Al1 Ni1 Pd4 in Cmmm, #65; r2SCAN meta-GGA; second-order elastic constant C44: 99.3 GPa; second-order elastic constant C55: 66.1 GPa; second-order elastic constant C66: 93.9 GPa
Au1 Ga4 Pt1 Sc2 in Amm2, #38; r2SCAN meta-GGA; second-order elastic constant C11: 161 GPa; second-order elastic constant C12: 107 GPa; second-order elastic constant C13: 73.9 GPa; second-order elastic constant C22: 212 GPa; second-order elastic constant C23: 73.8 GPa; second-order elastic constant C33: 232 GPa
Co1 Ga6 Ni2 in P-3m1, #164; r2SCAN meta-GGA; second-order elastic constant C11: 180 GPa; second-order elastic constant C12: 94.3 GPa; second-order elastic constant C13: 90.7 GPa; second-order elastic constant C33: 183 GPa; second-order elastic constant C44: 41.2 GPa; second-order elastic constant C14: -5.7 GPa
Cl2 Ge3 La3 in C2/m, #12; r2SCAN+rVV10; second-order elastic constant C44: 51.9 GPa; second-order elastic constant C55: 33.3 GPa; second-order elastic constant C66: 35.4 GPa; second-order elastic constant C15: 4.4 GPa; second-order elastic constant C25: 1.9 GPa; second-order elastic constant C35: -3.6 GPa
Eu2 Na2 O10 Ti3 in I4/mmm, #139; r2SCAN meta-GGA; second-order elastic constant C11: 280 GPa; second-order elastic constant C12: 62.1 GPa; second-order elastic constant C13: 81.3 GPa; second-order elastic constant C33: 179 GPa; second-order elastic constant C44: 47.5 GPa; second-order elastic constant C66: 84.5 GPa
Cu2 Mg1 Sn1 Te4 in I-42m, #121; r2SCAN+rVV10 and r2SCAN; second-order elastic constant C11: 64.9 GPa; second-order elastic constant C12: 42.6 GPa; second-order elastic constant C13: 41.9 GPa; second-order elastic constant C33: 68.6 GPa; second-order elastic constant C44: 25.8 GPa; second-order elastic constant C66: 28.6 GPa
B6 Ca1 Fe2 in Immm, #71; r2SCAN meta-GGA; second-order elastic constant C44: 185 GPa; second-order elastic constant C55: 182 GPa; second-order elastic constant C66: 175 GPa
Au1 Nb5 in Cmmm, #65; r2SCAN meta-GGA; second-order elastic constant C44: 61.6 GPa; second-order elastic constant C55: 53.4 GPa; second-order elastic constant C66: 74.5 GPa
Ru1 Ta3 V1 in C2/m, #12; r2SCAN meta-GGA; second-order elastic constant C11: 336 GPa; second-order elastic constant C12: 160 GPa; second-order elastic constant C13: 160 GPa; second-order elastic constant C22: 360 GPa; second-order elastic constant C23: 162 GPa; second-order elastic constant C33: 349 GPa
Co3(PO4)2·8H2O in C2/m; r2SCAN+U+rVV10; second-order elastic constant C11: 108 GPa; second-order elastic constant C12: 23.1 GPa; second-order elastic constant C13: 55.8 GPa; second-order elastic constant C22: 64.2 GPa; second-order elastic constant C23: 30.8 GPa; second-order elastic constant C33: 129 GPa
magnesium orthosilicate in I-42d, #122; r2SCAN meta-GGA; second-order elastic constant C11: 122 GPa; second-order elastic constant C12: 82.9 GPa; second-order elastic constant C13: 21.5 GPa; second-order elastic constant C33: 66.9 GPa; second-order elastic constant C44: 60.5 GPa; second-order elastic constant C66: 37.2 GPa
SrPt2Zn2 in I4/mmm; r2SCAN meta-GGA; second-order elastic constant C11: 144 GPa; second-order elastic constant C12: 54.8 GPa; second-order elastic constant C13: 81.3 GPa; second-order elastic constant C33: 193 GPa; second-order elastic constant C44: 36.2 GPa; second-order elastic constant C66: 33.7 GPa